Calculated properties

Ti2CH (R-3m) by PBEsol with the coupling to phonons → Sommerfeld coefficient γ 7.94 mJ/(mol K²)
NiPdSi2 (P21/m) by PBEsol with the coupling to phonons → Sommerfeld coefficient γ 3.71 mJ/(mol K²)
La₄Cu (I4/m) by PBEsol with the coupling to phonons → Sommerfeld coefficient γ 36.99 mJ/(mol K²)